Computed values

## LaY5Al3 (P-62m)
DFT-r2SCAN results
ΔE_hull: 25 meV/atom
cohesive energy: 4.23 eV atom⁻¹
density of states at the Fermi level: 0.81 per eV per atom
γ_bare: 17.10 mJ/(mol K²)
density ρ: 4.50 g/cm³

## Pt5Rh2Mo2 (#12)
DFT-r2SCAN results
ΔE_hull: 21 meV/atom
cohesive energy: 5.89 eV atom⁻¹
density of states at the Fermi level: 0.84 per eV per atom
γ_bare: 17.73 mJ/(mol K²)
density ρ: 17.06 g/cm³
formation energy with SOC: -0.269 eV atom⁻¹

## non-crystalline (Al2O3)0.4(Ta2O5)0.138(TiO2)0.262(SiO2)0.2
r²SCAN+rVV10 results
remark: a learned potential made the glass
vibrational entropy at 300 K: 1.84 k_B per atom
zero-point vibrational energy (ZPVE): 86.3 meV/atom

## YTOS (Y2Ti2O5S2) (#139)
DFT-r2SCAN results
phonon entropy Sph(100 K): 52 J/(mol K)
phonon entropy Sph(200 K): 148 J/(mol K)
phonon entropy Sph(298 K): 230 J/(mol K)
phonon entropy Sph(600 K): 400 J/(mol K)
phonon entropy Sph(1000 K): 535 J/(mol K)

## Ba4SrSb3O12 (Im-3m)
DFT-r2SCAN results
ΔE_hull: 66 meV/atom
cohesive energy: 4.99 eV atom⁻¹
density of states at the Fermi level: 0.11 per eV per atom
γ_bare: 5.4 mJ/(mol K²)
density ρ: 6.46 g/cm³
formation energy with SOC: -2.399 eV atom⁻¹

## HfCrSi (Pnma)
DFT-r2SCAN results
phonon entropy Sph(50 K): 6.0 J/(mol K)
phonon entropy Sph(100 K): 23.4 J/(mol K)
phonon entropy Sph(200 K): 57.3 J/(mol K)
phonon entropy Sph(298 K): 82.5 J/(mol K)
phonon entropy Sph(600 K): 131.7 J/(mol K)
phonon entropy Sph(1000 K): 169.2 J/(mol K)

## Fe6BSi2 (#189), (0001) in-plane biaxial strain of +3%
PBEsol+DMFT results
electronic specific-heat coefficient γ: 168.21 mJ/(mol K²)

## Na2Mg(SeO4)2·2H2O (#2)
DFT-r2SCAN results
phonon entropy Sph(50 K): 27 J/(mol K)
phonon entropy Sph(100 K): 93 J/(mol K)
phonon entropy Sph(200 K): 224 J/(mol K)
phonon entropy Sph(298 K): 334 J/(mol K)
phonon entropy Sph(600 K): 578 J/(mol K)
phonon entropy Sph(1000 K): 787 J/(mol K)

## CuNaTeSe3 (#11)
r²SCAN+rVV10 results
ΔE_hull: 74 meV/atom
cohesive energy: 3.02 eV atom⁻¹
density of states at the Fermi level: 0.12 per eV per atom
γ_bare: 1.68 mJ/(mol K²)
density ρ: 5.24 g/cm³
formation energy with SOC: -0.367 eV atom⁻¹

## CuCoRhTi (#216)
PBEsol+DMFT results
electronic specific-heat coefficient γ: 13.404 mJ/(mol K²)

## Rh2Sc3(0001) slab (#164), 5.5 Å slab
PBEsol+DMFT results
electronic specific-heat coefficient γ: 9.160 mJ/(mol K²)

## Hf2MgO5 (#63)
DFT-r2SCAN results
V(300 K): 13.36 Å3/atom
mass density at 300 K: 7.17 g/cm³
static bulk modulus B0: 159 GPa
0 K bulk modulus: 156 GPa
300 K bulk modulus: 155 GPa
Cp at 300 K: 153.6 J/(mol K)

## Al2Rh2Sr (#129)
DFT-r2SCAN results
ΔE_hull: 146 meV/atom
cohesive energy: 4.76 eV atom⁻¹
density of states at the Fermi level: 0.42 per eV per atom
γ_bare: 4.95 mJ/(mol K²)
density ρ: 6.06 g/cm³

## WPdPt6 (P4/mmm)
DFT-r2SCAN results
ΔE_hull: 5 meV/atom
cohesive energy: 5.98 eV atom⁻¹
density of states at the Fermi level: 0.75 per eV per atom
γ_bare: 14.08 mJ/(mol K²)
density ρ: 19.94 g/cm³
formation energy with SOC: -0.192 eV atom⁻¹

## Fe2VC (#33), -2.25% uniaxial strain parallel to [100]
PBEsol+DMFT results
electronic specific-heat coefficient γ: 15.544 mJ/(mol K²)

## TaHfCrO6 (#102)
r²SCAN+U results
constant-volume heat capacity at 50 K: 22.5 J/(mol K)
constant-volume heat capacity at 100 K: 62.1 J/(mol K)
constant-volume heat capacity at 200 K: 129.6 J/(mol K)
constant-volume heat capacity at 298 K: 167.4 J/(mol K)
constant-volume heat capacity at 600 K: 206.1 J/(mol K)
constant-volume heat capacity at 1000 K: 217.8 J/(mol K)

## In4PdYb (#63)
DFT-r2SCAN results
ΔE_hull: 16 meV/atom
cohesive energy: 3.16 eV atom⁻¹
density of states at the Fermi level: 0.46 per eV per atom
γ_bare: 6.48 mJ/(mol K²)
density ρ: 8.82 g/cm³
formation energy with SOC: -0.536 eV atom⁻¹

## GaAlS3 (Cc)
DFT-r2SCAN results
phonon entropy Sph(50 K): 11.5 J/(mol K)
phonon entropy Sph(100 K): 38.5 J/(mol K)
phonon entropy Sph(200 K): 90.0 J/(mol K)
phonon entropy Sph(298 K): 130.0 J/(mol K)
phonon entropy Sph(600 K): 210.5 J/(mol K)
phonon entropy Sph(1000 K): 272.5 J/(mol K)

## LaNi (R-3m)
PBEsol+DMFT results
electronic specific-heat coefficient γ: 6.470 mJ/(mol K²)
experimental value: LaNi (Cmcm): Sommerfeld coefficient = 5 mJ/(mol K²)

## RhSb3Se8 (#166)
PBEsol+DMFT results
electronic specific-heat coefficient γ: 12.12 mJ/(mol K²)

## Co8Fe (#139), -0.8% uniaxial strain parallel to [100]
PBEsol+DMFT results
electronic specific-heat coefficient γ: 102.87 mJ/(mol K²)

## V4C2AsP3 (#6)
PBEsol+DMFT results
electronic specific-heat coefficient γ: 11.59 mJ/(mol K²)

## ZnRhHf4 (#123), (001) in-plane biaxial strain of +2%
PBEsol+DMFT results
electronic specific-heat coefficient γ: 8.334 mJ/(mol K²)

## CoNi3GeSi3 (R3), +1.5% biaxial strain in the (0001) plane
PBEsol+DMFT results
electronic specific-heat coefficient γ: 6.872 mJ/(mol K²)